compound & symmetry & case & theory & remark & result \\
\hline
tetragonal Sr₂Cu₃AgSb₄ (strontium copper silver antimonide) & No. 115 & - & r2SCAN meta-GGA & - & reflectivity at 450 nm 45 %; reflectivity at 550 nm 40 %; reflectivity at 633 nm 32 %; reflectivity at 650 nm 31 % \\
Pd₃S(001) on a LiAlGe(110) substrate & - & - & r2SCAN+rVV10 with HSE06 band edges & this method failed a lab check: a barrier's change between two metals on one substrate & Schottky barrier Φ_n 0.26 eV; Schottky barrier Φ_p 0.07 eV \\
ZrRuSb & F-43m & (100) surface & r2SCAN meta-GGA & - & surface energy σ 1.4 J/m^2 \\
tetragonal Au-Mn-Zn compound AuMn₂Zn & No. 119 & - & MACE-MPA-0 (machine-learned potential) & not the ground state & atomic volume 15 Å3/atom \\
Mg30FeNbO32 & P4/mmm & - & r2SCAN+U & - & magnetization M 0.0 μ_B/atom \\
monoclinic Al₂Se₃ (aluminium selenide) & No. 9 & Se vacancy (VSe), 4a site at (0.14, 0.42, 0.36) & HSE06 hybrid DFT & - & (0/+2) level relative to the valence band maximum 0.81 eV; (0/+2) level's depth below the conduction band minimum 2.16 eV; (-2/0) level relative to the valence band maximum 2.70 eV; (-2/0) level's depth below the conduction band minimum 0.27 eV \\
AgGa(SO4)2 & C2/m & - & r2SCAN meta-GGA & - & optical permittivity ε_opt 2.84; ε_ion 5.21; n 1.68; birefringence 0.037; normal-incidence reflectivity from ε_∞ 0.065; electronic polarisability 13.4 Å³ per formula unit \\
orthorhombic Mg₂Mn₃O₈ (magnesium manganese oxide) & No. 31 & - & r2SCAN+U & - & CBM effective mass 2.10 m₀ \\
orthorhombic ordered Hf₀.₅Ti₀.₅O₂ & No. 18 & conduction-band electrons & r2SCAN + SOC & The electrons are so heavy that they may hop rather than move in bands, which the calculation assumes & Seebeck coefficient (1e+18 cm⁻³ doping, 300 K) -736 uV/K; Seebeck coefficient (1e+19 cm⁻³ doping, 300 K) -538 uV/K; Seebeck coefficient (1e+20 cm⁻³ doping, 300 K) -342 uV/K; Seebeck coefficient (1e+21 cm⁻³ doping, 300 K) -165 uV/K \\
monoclinic ZnCu₂SiSe₃S & No. 8 & (111̄) surface plane, top layer Cu, then Se, from the bulk band edges & HSE06 hybrid DFT & - & surface electron affinity χ 4.3 eV \\
hexagonal SrCo₆O₁₁ (strontium cobalt oxide) & No. 194 & - & r2SCAN+U & - & F_vib including zero-point energy at 50 K 79 meV atom⁻¹; F_vib including zero-point energy at 100 K 78 meV atom⁻¹; F_vib including zero-point energy at 200 K 73 meV atom⁻¹; F_vib including zero-point energy at 298 K 61 meV atom⁻¹; F_vib including zero-point energy at 600 K -9 meV atom⁻¹; F_vib including zero-point energy at 1000 K -156 meV atom⁻¹ \\
hexagonal Ti-Ta-Zn compound Ti₂TaZn₆ & No. 191 & - & r2SCAN meta-GGA & - & formation energy -0.2 eV per atom \\
La2FeAgC & P4/mmm & - & r2SCAN meta-GGA & - & per-atom electron population of the occupied Ag(4d) states 9.7; centroid of the occupied Ag 4d PDOS (E_F = 0) -5.16 eV; per-atom electron population of the occupied C(2p) states 3.4; centroid of the occupied C 2p PDOS (E_F = 0) -2.62 eV \\
trigonal Pt-Ag-Au compound Pt₃AgAu₂ & No. 164 & - & r2SCAN meta-GGA & - & computed electronic band gap E_g with SOC included 0.00 eV \\
trigonal RuPoBr₆ & No. 162 & - & r2SCAN+rVV10 & - & D_calc 5.32 g/cc; energy relative to the most stable decomposition products 57 meV atom⁻¹; cohesive energy 2.65 eV per atom \\
tetragonal Sc-Ni-In compound Sc₅NiIn₄ & No. 123 & - & r2SCAN meta-GGA & - & DOS at E_F 0.53 per eV per atom \\